r2SCAN+rVV10 predicts that CdSe (cadmium selenide) (R3m) has a vibrational entropy at 50 K of 17.4 J/(mol K), a vibrational entropy at 100 K of 38.2 J/(mol K), a vibrational entropy at 200 K of 67.4 J/(mol K), a vibrational entropy at 298 K of 86.4 J/(mol K), a vibrational entropy at 600 K of 120.6 J/(mol K) and a vibrational entropy at 1000 K of 145.8 J/(mol K). As measured, CdSe (α, P63mc) has a standard entropy of 86.3 J/(mol K) (298.15 K, emf).
r²SCAN predicts that Gd3NCl6 (P-1) has a vibrational entropy at 50 K of 48 J/(mol K), a vibrational entropy at 100 K of 131 J/(mol K), a vibrational entropy at 200 K of 261 J/(mol K), a vibrational entropy at 298 K of 349 J/(mol K), a vibrational entropy at 600 K of 515 J/(mol K) and a vibrational entropy at 1000 K of 641 J/(mol K).
r²SCAN gives Ba2HfZrO6 (Fm-3m) a vibrational entropy at 50 K of 23 J/(mol K), a vibrational entropy at 100 K of 78 J/(mol K), a vibrational entropy at 200 K of 179 J/(mol K), a vibrational entropy at 298 K of 256 J/(mol K), a vibrational entropy at 600 K of 414 J/(mol K) and a vibrational entropy at 1000 K of 537 J/(mol K).
r²SCAN predicts that Ba6Mg7F26 (Immm) has a vibrational entropy at 50 K of 90 J/(mol K), a vibrational entropy at 100 K of 292 J/(mol K), a vibrational entropy at 200 K of 686 J/(mol K), a vibrational entropy at 298 K of 998 J/(mol K), a vibrational entropy at 600 K of 1622 J/(mol K) and a vibrational entropy at 1000 K of 2106 J/(mol K).